DFT results

ordered YTe$_{0.8}$Se$_{0.2}$ in I4/mmm was studied in r²SCAN+rVV10, where its ratio of absorption cross-section to particle volume for a small sphere suspended in water at wavelengths of 400 to 700 nm equals 25 μm²/μm³ and its ratio of absorption cross-section to particle volume for a small sphere suspended in water at wavelengths of 700 to 1350 nm equals 12 μm²/μm³.
Within r2SCAN, LiSrTa$_{2}$O$_{6}$(OH) in Ama2 is found to have a mean Bader charge on lithium atoms of 0.91 e, a mean Bader charge on strontium atoms of 1.64 e, a mean Bader charge on tantalum atoms of 3.02 e, a mean Bader charge on oxygen atoms of -1.32 e and a mean Bader charge on hydrogen atoms of 0.62 e.
Within HSE06+BSE, Rb$_{2}$LiAsF$_{6}$ in Fm-3m is found to have a binding energy of the lowest zero-momentum exciton of 1.617 eV, an energy of the first bright exciton of 4.651 eV and an index of refraction n at a wavelength of 589 nm accounting for electron-hole attraction of 1.706.
Within r2SCAN, WCoRuIr in Pmmm is found to have a heat of formation of -0.09 eV atom⁻¹.